crystal & space group & system & functional & remark & result \\
\hline
Ba$_3$Bi$_2$Se$_6$ & C2/m, no. 12 & Va$_{\mathrm{Bi}}$, Wyckoff position 4i (0.37, 0, 0.45) & r²SCAN+rVV10 with HSE06 band edges & further charges may be stable & (+/−) charge transition level above the VBM 0.61 eV; (+/−) charge transition level below the CBM 0.62 eV; (−/3−) charge transition level above the VBM 0.96 eV; (−/3−) charge transition level below the CBM 0.28 eV \\
Ca$_2$Pb$_3$SnTe$_6$ & C2/m, no. 12 & - & r²SCAN+rVV10 & - & lead 6s occupation number per atom 2.0; mean energy of the filled lead 6s states measured from the valence band edge -7.79 eV; lead 6p occupation number per atom 1.8; tin 5s occupation number per atom 1.9; mean energy of the filled tin 5s states measured from the valence band edge -5.97 eV; tin 5p occupation number per atom 1.9 \\
MgZnSn2As4 & I-4 & Sb on Sn's site, site 2b at 0 0 0.5 & r²SCAN+rVV10 with HSE06 band edges & - & (+/0) charge transition level above the VBM 0.97 eV; (+/0) charge transition level below the CBM 0.01 eV \\
LuBi$_3$O$_6$ & R$\bar{3}$, no. 148 & Lu$_{\mathrm{i}}$ & r²SCAN with HSE06 band edges & further charges may be stable & (3+/+) charge transition level above the VBM 2.13 eV; (3+/+) charge transition level below the CBM 1.32 eV \\
Mg2TeSe & P3m1 & interstitial Se & HSE06 hybrid DFT & - & (+/0) charge transition level above the VBM 0.47 eV; (+/0) charge transition level below the CBM 2.20 eV; (0/2−) charge transition level above the VBM 1.65 eV; (0/2−) charge transition level below the CBM 1.02 eV \\
CdBeTe$_2$ & I$\bar{4}$2d, no. 122 & - & r²SCAN+rVV10 & - & E_above_hull 18 meV/atom; cohesive energy 3.03 eV per atom; ρ$_{calc}$ 5.63 g/cc; formation energy with SOC -0.462 eV per atom \\
Ba2SrCaSb2O & Immm & - & r²SCAN+rVV10 & - & Ba RMS displacement per axis at 298 K 0.106 Å; Sr RMS displacement per axis at 298 K 0.093 Å; Ca RMS displacement per axis at 298 K 0.105 Å; Sb RMS displacement per axis at 298 K 0.096 Å; O RMS displacement per axis at 298 K 0.115 Å \\
CuIn$_3$Si$_2$ & P$\bar{1}$, no. 2 & - & r2SCAN meta-GGA & - & volume per atom 21.9 Å³ per atom \\
TiSn$_9$O$_{20}$ & C2/m, no. 12 & - & r2SCAN meta-GGA & - & density-of-states mass of conduction electrons 0.27 m₀; effective DOS N$_c$ (T = 300 K) 3.5e+18 cm⁻³; ΔE to next CB 0.61 eV; effective hole mass 1.6 m₀; density-of-states mass m$_d$* for holes 1.6 m₀; N$_v$ at room temperature 4.9e+19 cm⁻³ \\
RbHoTe$_2$ & R$\bar{3}$m, no. 166 & - & r²SCAN+rVV10 & 4f levels left out & E_above_hull 0.0 meV/atom; ρ$_{calc}$ 5.78 g/cc; formation energy with SOC -1.627 eV per atom \\
Ga$_2$Al$_3$O$_8$ & C2/m, no. 12 & - & r2SCAN meta-GGA & - & Ga-projected mean phonon frequency 230 1/cm; Al-projected mean phonon frequency 387 1/cm; O-projected mean phonon frequency 499 1/cm \\
trigonal CaMg$_2$As$_2$(0001) on top of tetragonal Bi$_2$O$_2$Se(103) & - & - & r²SCAN+rVV10 & - & interfacial work of separation 1.08 J/m2; shortest interatomic distance across the interface 1.96 Å \\
Ni$_3$Zn & Pm$\bar{3}$m, no. 221 & - & r2SCAN meta-GGA & - & largest site-resolved magnetic moment 0.54 μ_B; magnetization 0.39 T; magnitude of the spin polarisation of the Fermi-level density of states 57 %; energy change from FM to the most stable non-FM ordering 49 meV per magnetic atom \\
In$_7$GeIrO$_8$ & F$\bar{4}$3m, no. 216 & - & r2SCAN meta-GGA & - & electron Fröhlich parameter α$_e$ 0.512; E$_b$ (electron polaron) 25 meV; electron-polaron mass m$_{pol}$ 0.14 m₀; Fröhlich electron-phonon coupling parameter for holes 3.56; binding energy E$_{pol}$ of a hole polaron 184 meV \\
I4/mmm NbPd3(001) on I-42m Cu2ZnGeSe4(001) & - & - & r²SCAN+rVV10 & this method failed a lab check: work of separation & interfacial work of separation 2.37 J/m2 \\
CuAuSn & I4/mmm, no. 139 & (001) biaxial strain, ε = +0.5% & PET-OMAD-S (machine-learned potential) & - & volume per atom 17.8 Å³ per atom \\